Simulation summary

When TiWN$_{2}$ (Pmm2) is calculated with PBEsol, the unit cell volume is 38.73 Å³, the number of formula units Z is 1 and the volume per atom is 9.684 Å³.
When TlCaCl$_{3}$ (Pm$\bar{3}$m) is calculated with LDA, the unit cell volume (Z = 1) is 138.9 Å³.
We ran PBEsol on MgBiSe2Br (C2/m) and found that its unit cell volume (Z = 4) is 516.1 Å³.
When BaAg$_{3}$Ga (Imma) is calculated with r2SCAN, the unit cell volume is 500.6 Å³, the number of formula units Z is 4 and the volume per atom is 25.03 Å³.
When Ra3Sr3S2O4 (P-1) is calculated with PET-MAD-S 1.6+D3(BJ) (machine-learned potential), the unit cell volume (Z = 1) is 307.0 Å³.
When K3Ag2AuF6 (C2/m) is calculated with HSE06, the unit cell volume is 546.7 Å³, the number of atoms in the cell is 24 and the volume per atom is 22.78 Å³.
We ran PBE on beta′-AuZn and found that its unit cell volume (Z = 1) is 32.20 Å³.
We ran r²SCAN+rVV10 on SrZrAs2 (P63/mmc) and found that its unit cell volume (Z = 2) is 197.2 Å³ and its volume per atom is 24.65 Å³.
We ran r²SCAN+rVV10 on TiP$_{3}$N$_{6}$ (Pca2$_{1}$) and found that its unit cell volume (Z = 4) is 453.2 Å³.
We ran r²SCAN+rVV10 on C6H24Br2N4O2 (P21/c) and found that its unit cell volume is 655.9 Å³ and its number of formula units Z is 2.
We ran HSE06 on Mg$_{2}$Zn$_{2}$S$_{3}$Te (Cmmm) and found that its unit cell volume is 302.8 Å³, its number of formula units Z is 2 and its volume per atom is 18.92 Å³.
When MgHg$_{3}$STe$_{3}$ (Amm2) is calculated with N12, the unit cell volume is 516.4 Å³ and the number of atoms in the cell is 16.
When SrMn$_{4}$Bi$_{5}$ (P$\bar{6}$m2) is calculated with r2SCAN, the unit cell volume is 269.0 Å³ and the number of atoms in the cell is 10.
When In$_{3}$SbTe$_{2}$ (P$\bar{3}$m1) is calculated with SCAN, the unit cell volume is 174.0 Å³, the number of formula units Z is 1 and the volume per atom is 29.00 Å³.
We ran r2SCAN on GeC (P-6m2) and found that its unit cell volume (Z = 1) is 22.25 Å³.
We ran MACE-MPA-0 (machine-learned potential) on TiMo5 (P4/mmm) and found that its unit cell volume is 94.62 Å³ and its number of formula units Z is 1.